Computed values

[r2SCAN+rVV10] amorphous Sb29Te71 (remark: a learned potential made the glass): vibrational entropy at 300 K = 6.17 k_B per atom, zero-point energy = 16.3 meV/atom
[r2SCAN+rVV10] glassy Sb–S (32 at.% Sb and 68 at.% S) (remark: a learned potential made the glass): vibrational entropy at 300 K = 4.31 k_B per atom, zero-point energy = 34.2 meV/atom
[r2SCAN+rVV10] glassy Si₀.₆₂B₀.₂₆Li₀.₁₂Ox (remark: a learned potential made the glass): vibrational entropy at 300 K = 1.68 k_B per atom, zero-point energy = 109 meV/atom
[r2SCAN+rVV10] glassy Hf₀.₆₃Si₀.₂₇Ta₀.₁Ox (remark: a learned potential made the glass): vibrational entropy at 300 K = 2.25 k_B per atom, zero-point energy = 77.8 meV/atom
[r2SCAN+rVV10] glassy Ga–Se (16 at.% Ga and 84 at.% Se) (remark: a learned potential made the glass): vibrational entropy at 300 K = 5.08 k_B per atom, zero-point energy = 25.7 meV/atom
[r2SCAN meta-GGA] melt-quenched amorphous Co–Sc–B (59 at.% Co, 6 at.% Sc and 35 at.% B) (remark: a learned potential made the glass): vibrational entropy at 300 K = 2.60 k_B per atom, zero-point energy = 59.6 meV/atom
[r2SCAN+rVV10] amorphous Sn31Zn30Si24Ga15 oxide (remark: a learned potential made the glass): vibrational entropy at 300 K = 2.30 k_B per atom, zero-point energy = 76.0 meV/atom
[r2SCAN+rVV10] glassy lanthanum-hafnium-oxygen (18.2 at.% La, 18.2 at.% Hf and 63.6 at.% O) (remark: a learned potential made the glass): vibrational entropy at 300 K = 2.83 k_B per atom, zero-point energy = 58.1 meV/atom
[r2SCAN+rVV10] glassy ZrBaOx (Zr:Ba = 83:17) (remark: a learned potential made the glass): vibrational entropy at 300 K = 2.53 k_B per atom, zero-point energy = 63.9 meV/atom
[r2SCAN+rVV10] glassy Si-B-Al-O-N (cation ratio Si:B:Al = 60:32:8, N/(N+O) = 0.5) (remark: a learned potential made the glass): vibrational entropy at 300 K = 1.35 k_B per atom, zero-point energy = 116 meV/atom
[r2SCAN+rVV10] amorphous Zr88Y12 oxynitride with 23% N (remark: a learned potential made the glass): vibrational entropy at 300 K = 2.30 k_B per atom, zero-point energy = 67.3 meV/atom
[r2SCAN meta-GGA] amorphous Zr62Nb22P10Si6 (remark: a learned potential made the glass): vibrational entropy at 300 K = 4.16 k_B per atom, zero-point energy = 30.7 meV/atom
[r2SCAN+rVV10] glassy Sn₀.₆₄Ga₀.₃₆Ox (remark: a learned potential made the glass): vibrational entropy at 300 K = 2.32 k_B per atom, zero-point energy = 69.9 meV/atom
[r2SCAN+rVV10] glassy Ge–Si–S (39 at.% Ge, 11 at.% Si and 50 at.% S) (remark: a learned potential made the glass): vibrational entropy at 300 K = 3.69 k_B per atom, zero-point energy = 42.0 meV/atom
[r2SCAN+rVV10] amorphous Ti65Pb19Nb16 oxide (remark: a learned potential made the glass): vibrational entropy at 300 K = 2.43 k_B per atom, zero-point energy = 69.1 meV/atom
[r2SCAN+rVV10] amorphous Hf58Nb20Y12La10 oxide (remark: a learned potential made the glass): vibrational entropy at 300 K = 2.50 k_B per atom, zero-point energy = 66.3 meV/atom
[r2SCAN+rVV10] glassy Si-O-N (N/(N+O) = 0.48) (remark: a learned potential made the glass): vibrational entropy at 300 K = 1.37 k_B per atom, zero-point energy = 108 meV/atom
[r2SCAN+rVV10] glassy Hf₀.₃₉Al₀.₃₆Ti₀.₂₅Ox (remark: a learned potential made the glass): vibrational entropy at 300 K = 2.04 k_B per atom, zero-point energy = 77.3 meV/atom
[r2SCAN+rVV10] glassy Sb₂O₅-doped SnO₂ (2 mol% Sb₂O₅) (remark: a learned potential made the glass): vibrational entropy at 300 K = 2.33 k_B per atom, zero-point energy = 69.2 meV/atom
[r2SCAN+rVV10] amorphous Si74Al26 oxide (remark: a learned potential made the glass; the cells have voids): vibrational entropy at 300 K = 1.71 k_B per atom, zero-point energy = 101 meV/atom
[r2SCAN+rVV10] glassy Ta₀.₇₁Si₀.₂₄Ga₀.₀₅Ox (remark: a learned potential made the glass): vibrational entropy at 300 K = 2.30 k_B per atom, zero-point energy = 79.0 meV/atom
[r2SCAN+rVV10] glassy antimony-selenium (50 at.% Sb and 50 at.% Se) (remark: a learned potential made the glass): vibrational entropy at 300 K = 5.52 k_B per atom, zero-point energy = 20.9 meV/atom
[r2SCAN+rVV10] amorphous C89Si11 at 3.020 g/cm³ (remark: a learned potential made the glass): vibrational entropy at 300 K = 0.675 k_B per atom, zero-point energy = 153 meV/atom
[r2SCAN+rVV10] glassy Zr₀.₅₅Ta₀.₃₁Nb₀.₀₇Ti₀.₀₇Ox (remark: a learned potential made the glass): vibrational entropy at 300 K = 2.30 k_B per atom, zero-point energy = 70.4 meV/atom
[r2SCAN+rVV10] glassy B₀.₉₃₂N₀.₀₆₈:H (27 at.% H, density 1.439 g/cm³) (remark: a learned potential made the glass): vibrational entropy at 300 K = 0.797 k_B per atom, zero-point energy = 162 meV/atom
[r2SCAN+rVV10] glassy InAlSnOx (In:Al:Sn = 80:11:9) (remark: a learned potential made the glass): vibrational entropy at 300 K = 2.55 k_B per atom, zero-point energy = 63.9 meV/atom
[r2SCAN+rVV10] glassy Si₀.₆₂P₀.₃Y₀.₀₈Ox (remark: a learned potential made the glass): vibrational entropy at 300 K = 1.79 k_B per atom, zero-point energy = 103 meV/atom
[r2SCAN+rVV10] glassy Al-Mg-O-N (cation ratio Al:Mg = 68:32, N/(N+O) = 0.17) (remark: a learned potential made the glass): vibrational entropy at 300 K = 1.68 k_B per atom, zero-point energy = 86.9 meV/atom
[r2SCAN+rVV10] glassy Ti₀.₅Al₀.₃Hf₀.₂Ox (remark: a learned potential made the glass): vibrational entropy at 300 K = 1.97 k_B per atom, zero-point energy = 78.0 meV/atom
[r2SCAN+rVV10] glassy As–Te–Se (32 at.% As, 29 at.% Te and 39 at.% Se) (remark: a learned potential made the glass): vibrational entropy at 300 K = 5.41 k_B per atom, zero-point energy = 23.0 meV/atom
[r2SCAN+rVV10] glassy Si₀.₁₈₂C₀.₆₅₉N₀.₁₅₉:H (12 at.% H, density 2.920 g/cm³) (remark: a learned potential made the glass; the glass is under strong stress; the alloy has partly unmixed): vibrational entropy at 300 K = 0.746 k_B per atom, zero-point energy = 166 meV/atom
[r2SCAN+rVV10] glassy Ti₀.₃₇La₀.₃₆Hf₀.₂₇Ox (remark: a learned potential made the glass): vibrational entropy at 300 K = 2.51 k_B per atom, zero-point energy = 64.9 meV/atom